We ran r2SCAN+rVV10 on Ba2LaPt (Amm2) and found that its energy above the hull (EAH) is 97 meV per atom, its cohesive energy is 4.22 eV atom⁻¹, its electronic density of states at the Fermi level N(E<sub>F</sub>) is 0.83 per eV per atom, its γ<sub>band</sub> is 7.80 mJ/(mol K²), its density is 5.93 g/cm³ and its SOC-corrected formation energy is -0.499 eV atom⁻¹.